{"formula": "tetragonal YRhSn3", "sg": "I4mm", "xc": "DFT-r2SCAN", "interband part of Im ε(ω) at a photon energy of 0.5 eV": 32, "interband part of Im ε(ω) at a photon energy of 0.75 eV": 49, "interband part of Im ε(ω) at a photon energy of 1 eV": 33, "interband part of Im ε(ω) at a photon energy of 1.25 eV": 38, "interband part of Im ε(ω) at a photon energy of 1.5 eV": 37, "interband part of Im ε(ω) at a photon energy of 2 eV": 25}
{"formula": "HfS2", "case": "titanium-on-hafnium substitution (TiHf) in a sheet, 6.25% Ti", "xc": "DFT-PBEsol", "CBM depth below vacuum [eV]": 5.35}